According to r²SCAN+U, F₆Mg₂Mn (P4₂/mnm, tetragonal) (temperature: 300) has a relative weight of four-phonon processes in the scattering of heat-conducting phonons at 300 K (r2SCAN+U Boltzmann transport) of 8.9 % and a Λ_50 (r2SCAN+U phonon BTE, 300 K) of 16.9 nm.
At the r²SCAN with HSE06 band edges level, the Vac_O defect in Ba₂C₆CaN₆O₆ (R-3, rhombohedral) (remark: further charges may be stable) shows a ZPL (e⁻ capture at q = +1) of 3.76 eV, an E_rel (e⁻ capture at q = +1) of 1.51 eV, an average phonon energy ⟨ħω⟩ for electron trapping at a defect of charge +1 of 110 meV, a classical energy barrier to non-radiative electron capture by the defect in charge state +1 of 0.83 eV, a PL band maximum ħω_max for radiative capture of a CBM electron in charge state +1 of 2.25 eV and a PL FWHM (300 K, electron capture, initial charge +1) of 0.97 eV.
According to r²SCAN+SOC, valence-band holes in actinium(III) bromide (AcBr₃) (P6₃/m, hexagonal) has a maximum PF/τ at 300 K of 10 ×10¹⁰ W/(m K² s), a maximum PF/τ at 600 K of 19 ×10¹⁰ W/(m K² s) and a maximum PF/τ at 900 K of 23 ×10¹⁰ W/(m K² s).
According to PBEsol, Mo6AlSn (Pm-3) has a polycrystalline P-wave velocity of 6.457 km/s, a transverse acoustic velocity v_T in polycrystalline form of 3.563 km/s and a Debye temperature (elastic) of 472.9 K.
According to r²SCAN+rVV10, Al-Hf-Si-O glass (cation ratio Al:Hf:Si = 47:37:16) (remark: a learned potential made the glass) has a ρ of 5.746 g/cc, a tensile modulus of 141.921 GPa, a ⟨CN_cation⟩ of 5.204, an average bond distance of 1.927 Å and a ΔE_f of -3.364 eV/atom.
According to r²SCAN with HSE06 band edges, a V contact to GaN(0001) (remark: this method failed its lab check) has an E_c − E_F at the interface of 0.72 eV and an E_F − E_v at the interface of 2.43 eV.
At the r²SCAN+rVV10 level, S₃SeTaW (Pm, monoclinic) shows a bulk elastic modulus of 56 GPa.
According to vdW-DF, aluminium monoxycarbide (Al₂CO) (R-3m, rhombohedral) (+3% (11-20) biaxial strain) has an atomic volume of 10.9 Å3/atom.
At the r2SCAN level, Ag₂CaS₄Ti (I-42m, tetragonal) (remark: signs depend on the cell's orientation) shows a Pockels tensor component r41 (electronic part) of 3.97 pm/V and a Pockels tensor component r63 (electronic part) of 4.34 pm/V.
According to HSE06, F₃₄Fe₇Pb₇ (P-1, triclinic) has a calculated bandgap of 1.60 eV.
At the r2SCAN level, GaPtZr (P-62c, hexagonal) shows an Im ε_inter at ħω = 3 eV of 17 and an Im ε_inter at ħω = 5 eV of 12.
According to r²SCAN+rVV10, (Hf₀.₈₃Ti₀.₀₉Zr₀.₀₈)O₂ glass (remark: a learned potential made the glass) has a mean Born charge of Hf of 5.04 e, a mean Born charge of O of -2.51 e, a mean Born charge of Ti of 4.77 e and a mean Born charge of Zr of 5.20 e.
According to HSE06, the GaHo₃O₆ (010) surface (Cmc2₁, orthorhombic) (top layer 2 O, then O, from the bulk band edges) (remark: 4f levels left out) has a surface electron affinity of 2.47 eV.
According to r2SCAN, Ca₄ClPS₂ (I4/mmm, tetragonal) (remark: doubtful) has a CBM effective mass of 0.43 m0.
At the r²SCAN+rVV10 level, C32H24N2O2 (C2) shows an energy separation between the two highest valence bands of 0.02 eV.
At the HSE06 level, Si₅Ti₃ (P-62m, hexagonal) shows an electronic density of states near the Fermi level (within about 0.2 eV) of 0.321 states/eV per atom.
According to the study of a defect (r²SCAN, along one configuration coordinate), Pd on Bi's site in Bi2MoO6 (Aea2) has a FWHM of the defect emission band at 300 K of 0.60 eV and a HR factor of the defect of 11.1.
At the r2SCAN level, CaGeAs (P4/nmm) shows a centroid of the occupied As 4p PDOS (E_F = 0) of -2.28 eV.
According to r²SCAN+rVV10, As₃O₂Sr₆ (I4/mmm, tetragonal) has an avg. Bader vol. (Sr) of 19.7 Å^3, an avg. Bader vol. (As) of 46.8 Å^3 and an avg. Bader vol. (O) of 17.7 Å^3.
According to HSE06, boron monophosphide (BP) (P6₃/mmc, hexagonal) (+1.5% biaxial (0001) strain at constant perpendicular cell length) has a calculated bandgap of 1.24 eV. Experiment gives unstrained BP (adamantine, F-43m) a band gap of 2.0 eV (300 K).
At the HSE06+BSE level, Cl₆CsNa₂Rh (R-3, rhombohedral) (under 6 GPa pressure) shows an excitation energy of the lowest-lying bright excitonic state of 3.139 eV.
At the r2SCAN level, P₅SeY₆ (C2/m, monoclinic) shows a density of states at the Fermi level of 0.16 per eV per atom.
According to MACE-MPA-0 (machine-learned potential), FeNi3Si2 (P-6m2) (remark: without LO-TO splitting) has a highest-frequency Γ mode without LO–TO splitting of 357 cm⁻¹.
According to HSE06, AlAs₂In₃Sb₂ (C2, monoclinic) has a calculated minimum vertical gap between the valence and conduction bands of 0.82 eV and a calculated band gap in the presence of spin-orbit coupling of 0.67 eV.
According to r2SCAN, the (10-12) surface of Mg2AsI6Br (P-3) has an E_surf of 0.08 J m-2.
According to HSE06, the Pt_Ag defect (next to 5 Ag, 4 Sc and 1 Ti) in Ag₄ScTi (P4/mmm, tetragonal) (1/16 substitution) has a substitution energy of -2.03 eV.
According to r²SCAN+rVV10, AlK₃P₄Sr₃ (P6₃mc, hexagonal) has a m_e* (∥ ab) of 0.39 m0 and an electron effective mass along c of 0.43 m0.
At the PBEsol+DMFT level, A15 Nb₃Si (Pm-3n, cubic) (+2.4% biaxial (111) strain at constant perpendicular cell length) shows a largest lasting magnetic moment of any d shell in the paramagnetic regime of 0.160 μ_B, a largest instantaneous d-shell magnetic moment of 1.733 μ_B and a quasiparticle mass enhancement of 1.122.
According to r²SCAN+DMFT at 600 K with a fixed double counting, Ni2VGa (Fm-3m) (double counting: fixed, bands: r2scan, kelvin: 600) has a magnetic-ion PDOS normalized to the total DOS at the poorer DMFT gap edge (0 when the gap is absent or determined by a wide band) of 0.00 %.
At the HSE06 level, the Vac_Ag defect in AgAsIn₂S₂ (I-4m2, tetragonal) shows a transition level ε(0/-1) measured from the VBM of 0.06 eV and a transition level ε(0/-1) measured down from the CBM of 0.74 eV.
At the r²SCAN+SOC level, electrons in the conduction band of O₇Pt₂Sc₂ (Fd-3m, cubic) shows a Seebeck coefficient at 600 K and a carrier concentration of 1e+18 cm⁻³ of -650 uV/K, a Seebeck coefficient at 600 K and a carrier concentration of 1e+19 cm⁻³ of -452 uV/K, a Seebeck coefficient at 600 K and a carrier concentration of 1e+20 cm⁻³ of -258 uV/K and a Seebeck coefficient at 600 K and a carrier concentration of 1e+21 cm⁻³ of -93 uV/K.
At the HSE06 level, the (Mn_Ga–Cd_Ga) defect complex in gallium mononitride (GaN) shows a M_tot (q = +1) of 2 μ_B, a M_tot (q = 0) of 3 μ_B, a M_tot (q = -1) of 4 μ_B and a M_tot (q = -2) of 5 μ_B.